FeGeOS (Pca2_1); r2SCAN; energy of formation: -0.75 eV per atom
CuBaPH (P4/nmm); r2SCAN+rVV10; density: 5.12 g/cm³; energy above competing phases: 51 meV/atom; cohesive energy: 3.70 eV/atom; states at Fermi level: 0.35 per eV per atom
CoNi2S6 (P-3); r2SCAN; energy of formation: -0.43 eV per atom
Ba2Sr6RhPt (Fm-3m); r2SCAN; density: 4.07 g/cm³